Calculated properties

Calculations on Pt$_4$Sn$_{12}$Bi [Im-3] with r2SCAN yield a mean atomic volume of 25 Å³ per atom.
With r2SCAN+rVV10, we obtain for TlNpSe$_2$F [P2$_1$/m] an electron m* (∥ b) of 3.8 m_0.
With r2SCAN, we obtain for hexagonal KLiSO$_4$ a Fröhlich α (electrons) of 3.69, a binding energy of the electron polaron of 193 meV, a conduction-band polaron mass of 1.4 m_0, a hole polaron coupling constant (Froehlich alpha) of 11.0 and a mean longitudinal optical phonon energy of 50 meV.
Calculations on LuCrO$_4$ [C2/c] with PBEsol+DMFT yield a max. long-lived d moment (PM state) of 0.955 Bohr magnetons, a largest instantaneous d-shell moment m$_{inst}$ of 1.805 Bohr magnetons and a mass enhancement factor of 2.529.
Calculations on Ba$_3$SrFe$_2$O$_9$ [P-3m1] with HSE06 yield a theoretical minimum direct band gap of 1.65 eV.
Calculations on ScFeAl$_4$ [Pmma] with r2SCAN yield a Sc 3d partial density of states at the Fermi level per eV per Sc atom of 0.39, a Fe 3d partial density of states at the Fermi level per eV per Fe atom of 0.94 and an Al 3p partial density of states at the Fermi level per eV per Al atom of 0.17.
With r2SCAN, we obtain for SrPtAgAl$_5$ [Imm2] a 5d orbital population per Pt atom (occupied states) of 9.1, a Pt 5d-band center vs. E$_F$ (occupied states) of -4.43 eV, a 4d orbital population per Ag atom (occupied states) of 9.7, an Ag 4d-band center vs. E$_F$ (occupied states) of -6.32 eV, a 3p orbital population per Al atom (occupied states) of 2.3 and an Al 3p-band center vs. E$_F$ (occupied states) of -3.52 eV.
Calculations on CsSb(PO4)2 [P-3] with r2SCAN yield a stiffness matrix element C$_{15}$ of -0.2 GPa.
With PBE+D3, we obtain for SbSeI [Pnma] a theoretical minimum direct band gap of 1.36 eV.
With HSE06, we obtain for a neutral tin-on-niobium antisite (14-fold site) in Nb$_4$Sn$_3$ [I4/mmm] (35-atom supercell) a mean density of states in a window of roughly ±0.4 eV centred on E$_F$ of 0.387 states/eV per atom.
Calculations on Cs$_2$MgGeTe$_4$ [Fddd] with r2SCAN+rVV10 yield a mean atomic volume of 40 Å³ per atom.
With r2SCAN+rVV10 shifted to the HSE06 gap, we obtain for Na$_2$LiBr$_3$ [C2/m] a photon energy hν at the 1 per micron onset of direct absorption of 5.68 eV, a theoretical offset of the absorption onset above the band gap of 0.01 eV, a photon energy hν at the 10 per micron onset of direct absorption of 6.38 eV, an α at 589 nm (direct transitions only) of 0.00 per μm and a theoretical maximum power conversion efficiency of a 0.5 μm thick solar cell from direct absorption of 0.0 %.
Calculations on CuPdTe$_2$ [C2/m] with r2SCAN yield an avg. Bader vol. (Cu) of 13.3 Å3, an avg. Bader vol. (Pd) of 18.8 Å3 and an avg. Bader vol. (Te) of 29.3 Å3.
Calculations on CuGeS$_3$ [P2$_1$/m] with r2SCAN+rVV10 yield a layer exfoliation energy of 21.4 meV/Å², an E$_{exfol}$/atom of 95 meV atom⁻¹, a monolayer density of states at the Fermi level of 0.25 per eV per atom, a vacuum level difference between the two sides of the monolayer of 0.20 eV and a geometric thickness of one layer (without vdW radii) of 2.81 Å.
With LDA, we obtain for half-Heusler LiCaP (remark: without LO-TO splitting) a maximum zone-center phonon frequency (no LO-TO splitting) of 302 1/cm.
With PBEsol, we obtain for Rh3Ag2Sb [P-3m1] a ΔE$_f$ of 0.0 eV atom⁻¹.